First-principles data

Q: What does r2SCAN give for Mo5Ta7 (space group Cmmm, orthorhombic)?
A: The formation energy from the elements is -0.12 eV/atom.

Task: estimate the r2SCAN+rVV10 result for CeSe2Cl2 (space group C2/m, monoclinic).
Answer: average Bader volume of Ce 18.1 Å^3, average Bader volume of Se 31.3 Å^3 and average Bader volume of Cl 29.8 Å^3

Q: What does r2SCAN give for Ru3S8 (space group R-3, rhombohedral)?
A: The closest S–S contact distance is 2.08 Å and the shortest Ru–S bond length is 2.34 Å.

Task: estimate the r2SCAN result for antiperovskite AlGd3C (-2.4% (001) biaxial strain).
Answer: volume per atom 23.2 Å3/atom

Task: estimate the r2SCAN+SOC result for HfFeB4 (space group Cmmm).
Answer: magnetic anisotropy energy density 0.10 MJ/m³

Q: What does r2SCAN give for Ga3ZnRh4Ca2 (space group P-4m2, tetragonal)?
A: The elastic stiffness C11 is 160 GPa, the elastic stiffness C12 is 75.5 GPa, the elastic stiffness C13 is 101 GPa, the elastic stiffness C33 is 151 GPa, the elastic stiffness C44 is 30.0 GPa and the elastic stiffness C66 is 37.9 GPa.

Task: estimate the r2SCAN+rVV10 result for C26H36N2O6P2 (space group P-1, triclinic).
Answer: electron DOS effective mass 9.7 m₀, effective density of states for electrons at T = 300 K 7.6e+20 per cm³, spacing of the two lowest CBs 0.00 eV, hole effective mass 37 m₀, density of states effective mass of holes 10 m₀ and valence-band effective DOS at 300 K 8.3e+20 per cm³

Task: estimate the PBEsol result for Zr2CdN (space group R-3m, rhombohedral).
Answer: bulk resistivity at room temperature 28.7 uOhm cm

Task: estimate the HSE06 result for the XPS Ga 2p3/2 signal of Ga7BN8 (space group Cm, monoclinic).
Answer: binding energy with respect to the top of the valence band 1112.43 eV

Q: What does r2SCAN give for GaIrV (space group P-62m, hexagonal)?
A: The 3d-projected electron count per V site in the occupied bands is 3.8, the DOS-weighted average of E − EF over occupied V 3d states is -2.02 eV, the 5d-projected electron count per Ir site in the occupied bands is 7.9, the DOS-weighted average of E − EF over occupied Ir 5d states is -3.56 eV, the 4s-projected electron count per Ga site in the occupied bands is 1.1 and the DOS-weighted average of E − EF over occupied Ga 4s states is -7.73 eV.

Task: estimate the PBEsol result for Cr2ScB6 (space group P6/mmm, hexagonal).
Answer: net spin moment 0.22 μB per atom

Q: What does r2SCAN give for VNi2AgS4 (space group P-42m, tetragonal)?
A: The upper limit of the phonon spectrum is 442 1/cm, the phonon band center is 222 1/cm, the TD derived from the average phonon frequency is 427 K, the widest gap in the phonon density of states is 48 1/cm, the zero-point vibrational energy is 41.4 meV atom⁻¹ and the gravimetric heat capacity at constant volume (298 K) is 0.438 kJ/(kg K).

Q: What does Stillinger-Weber (force field) give for Zn4Hg2S5Se (space group P3m1)?
A: The elastic stiffness coefficient c44 is 21.17 GPa, the Voigt-Reuss-Hill Poisson ratio ν_VRH is 0.359, the vL (polycrystal) is 4.484 km/s, the polycrystalline shear wave velocity is 2.103 km/s and the elastic Debye temperature θD is 252.1 K.

Task: estimate the r2SCAN+rVV10 result for AgTl2LiSe4 (space group I-4, tetragonal).
Answer: shortest Li–Se bond length 2.53 Å, shortest Ag–Se bond length 2.62 Å and shortest Tl–Se bond length 2.67 Å

Q: What does r2SCAN+rVV10 give for Al2Ca5Sb6 (space group Pbam, orthorhombic)?
A: The vibrational Helmholtz free energy at 50 K is 27 meV atom⁻¹, the vibrational Helmholtz free energy at 100 K is 22 meV atom⁻¹, the vibrational Helmholtz free energy at 200 K is -1 meV atom⁻¹, the vibrational Helmholtz free energy at 298 K is -34 meV atom⁻¹, the vibrational Helmholtz free energy at 600 K is -181 meV atom⁻¹ and the vibrational Helmholtz free energy at 1000 K is -434 meV atom⁻¹.

Task: estimate the r2SCAN result for Ba2MgZn3Ga4 (space group P-4m2).
Answer: 4p-projected electron count per Ga site in the occupied bands 3.0 and DOS-weighted average of E − EF over occupied Ga 4p states -1.93 eV